First-principles data

According to r2SCAN meta-GGA, Nb4AlC2 [P63/mmc] has a magnetic moment of 0.00 Bohr magnetons per atom. According to r2SCAN0, Ba2Cu3O4Cl2 [I4/mmm] has a magnetic moment of 0.09 Bohr magnetons per atom. According to DFT (PBEsol), LaFeO3 [Imma] (+0.8% biaxial strain in the (001) plane) has a magnetic moment of 0.58 Bohr magnetons per atom. In the lab, unstrained LaFeO3 (orthorhombic perovskite, Pnma) shows a saturation moment per atom of 0.0088 μB (single crystal, in a saturating field, weak ferromagnetic moment of canted antiferromagnet, bulk). At the r2SCAN meta-GGA level, Ti4CN2 [Cmmm] shows a magnetic moment of 0.00 Bohr magnetons per atom. At the r2SCAN+rVV10 level, Y3O4 [C2/m] shows a magnetic moment of 0.00 Bohr magnetons per atom. At the r2SCAN+U+rVV10 level, BaMnBr5 [C2/c] shows a magnetic moment of 0.00 Bohr magnetons per atom. At the r2SCAN meta-GGA level, CuHgPO4 [C2/m] shows a magnetic moment of 0.00 Bohr magnetons per atom. According to mBEEF, MnSeS [P3m1] (1 + 1 superlattice) has a magnetic moment of 1.00 Bohr magnetons per atom. At the r2SCAN+U+rVV10 level, Tl2MnUCl8 [P2/m] shows a magnetic moment of 0.58 Bohr magnetons per atom. At the MVS level, MgMnSe2 [P4/mmm] (1 + 1 superlattice) (remark: not the ground state) shows a magnetic moment of 1.25 Bohr magnetons per atom. At the r2SCAN meta-GGA level, Gd2HfS5 [Pnma] shows a magnetic moment of 0.00 Bohr magnetons per atom. At the r2SCAN meta-GGA level, Rb3PtO4 [I4/mmm] shows a magnetic moment of 0.00 Bohr magnetons per atom. At the r2SCAN meta-GGA level, Fe5S4 [I4/m] shows a magnetic moment of 1.89 Bohr magnetons per atom. At the r2SCAN meta-GGA level, Ca3GaN3 [C2/m] shows a magnetic moment of 0.00 Bohr magnetons per atom. At the LAK level, Lu3FeO6 [Cmc2_1] (on the lattice of La3FeO6) shows a magnetic moment of 0.50 Bohr magnetons per atom. At the r2SCAN meta-GGA level, Sc2Zr2GeS8 [P2_1/c] shows a magnetic moment of 0.00 Bohr magnetons per atom.